Q: What does DFT-r2SCAN give for orthorhombic HfTiN (Pmn2₁, No. 31)?
A: The interband imaginary permittivity ε″ at 3 eV is 13 and the interband imaginary permittivity ε″ at 5 eV is 7.3.

Q: What does DFT-r2SCAN give for rhombohedral Y₂Cu₂Se (R-3m, No. 166)?
A: The interband imaginary permittivity ε″ at 0.5 eV is 52, the interband imaginary permittivity ε″ at 0.75 eV is 35, the interband imaginary permittivity ε″ at 1 eV is 36, the interband imaginary permittivity ε″ at 1.25 eV is 18, the interband imaginary permittivity ε″ at 1.5 eV is 12 and the interband imaginary permittivity ε″ at 2 eV is 4.2.

Task: estimate the DFT-r2SCAN result for orthorhombic Mg₃CuGa₂ (Ibam, No. 72).
Answer: interband imaginary permittivity ε″ at 0.5 eV 75, interband imaginary permittivity ε″ at 0.75 eV 42, interband imaginary permittivity ε″ at 1 eV 29, interband imaginary permittivity ε″ at 1.25 eV 20, interband imaginary permittivity ε″ at 1.5 eV 27 and interband imaginary permittivity ε″ at 2 eV 34

Q: What does DFT-r2SCAN give for GdPaRu2 (P4/mmm)?
A: The interband imaginary permittivity ε″ at 0.5 eV is 87, the interband imaginary permittivity ε″ at 0.75 eV is 52, the interband imaginary permittivity ε″ at 1 eV is 30, the interband imaginary permittivity ε″ at 1.25 eV is 22, the interband imaginary permittivity ε″ at 1.5 eV is 21 and the interband imaginary permittivity ε″ at 2 eV is 21.

Task: estimate the DFT-r2SCAN result for Mg2Pt4CuSi3 (P-4m2).
Answer: interband imaginary permittivity ε″ at 3 eV 8.7 and interband imaginary permittivity ε″ at 5 eV 7.0

Q: What does r²SCAN+rVV10 give for monoclinic Y₆Ge₂BiSe₃ (C2/m, No. 12)?
A: The interband imaginary permittivity ε″ at 0.5 eV is 0.92, the interband imaginary permittivity ε″ at 0.75 eV is 0.80, the interband imaginary permittivity ε″ at 1 eV is 3.3, the interband imaginary permittivity ε″ at 1.25 eV is 7.6, the interband imaginary permittivity ε″ at 1.5 eV is 9.9 and the interband imaginary permittivity ε″ at 2 eV is 9.6.

Q: What does DFT-r2SCAN give for Ca2YZn4Ge4 (Immm)?
A: The interband imaginary permittivity ε″ at 3 eV is 20 and the interband imaginary permittivity ε″ at 5 eV is 8.4.

Q: What does DFT-r2SCAN give for tetragonal La₂Au₃Zn₄Sn (P-4m2, No. 115)?
A: The interband imaginary permittivity ε″ at 3 eV is 11 and the interband imaginary permittivity ε″ at 5 eV is 7.4.

Q: What does DFT-r2SCAN give for trigonal CaMgAu₂Ga₂ (P-3m1, No. 164)?
A: The interband imaginary permittivity ε″ at 3 eV is 13 and the interband imaginary permittivity ε″ at 5 eV is 5.3.

Q: What does DFT-r2SCAN give for rhombohedral Ni₃Au₂Sn₂ (R-3m, No. 166)?
A: The interband imaginary permittivity ε″ at 0.5 eV is 67, the interband imaginary permittivity ε″ at 0.75 eV is 41, the interband imaginary permittivity ε″ at 1 eV is 22, the interband imaginary permittivity ε″ at 1.25 eV is 23, the interband imaginary permittivity ε″ at 1.5 eV is 17 and the interband imaginary permittivity ε″ at 2 eV is 12.

Q: What does DFT-r2SCAN give for trigonal BiPdSnO₆ (P-31c, No. 163)?
A: The interband imaginary permittivity ε″ at 0.5 eV is 0.72, the interband imaginary permittivity ε″ at 0.75 eV is 1.6, the interband imaginary permittivity ε″ at 1 eV is 6.4, the interband imaginary permittivity ε″ at 1.25 eV is 4.1, the interband imaginary permittivity ε″ at 1.5 eV is 3.5 and the interband imaginary permittivity ε″ at 2 eV is 4.7.

Q: What does DFT-r2SCAN give for orthorhombic Pt₂Ga (Pnma, No. 62)?
A: The interband imaginary permittivity ε″ at 0.5 eV is 50, the interband imaginary permittivity ε″ at 0.75 eV is 43, the interband imaginary permittivity ε″ at 1 eV is 39, the interband imaginary permittivity ε″ at 1.25 eV is 33, the interband imaginary permittivity ε″ at 1.5 eV is 37 and the interband imaginary permittivity ε″ at 2 eV is 23.